compound  space group  system  functional  Sommerfeld constant [mJ/(mol K²)]
L12 Rh₃Nb  -  -  PBEsol+DMFT  5.840
VZr₄C₄  I4/m, #87  -  PBEsol+DMFT  21.150
Pd5Ni  P4/mmm  -  PBEsol+DMFT  49.542
Co₃Mn  P6̄m2, #187  -  PBEsol+DMFT  29.608
GaCoFeV  P4/nmm, #129  -  PBEsol+DMFT  19.464
VS₂ (vanadium disulfide)  R3̄m, #166  under biaxial strain of +1.6% in the (0001) plane  PBEsol+DMFT  10.173
Ba6Ni5S15  R32  -  PBEsol+DMFT  47.79
RhIn2  Fmmm  -  PBEsol+DMFT  3.888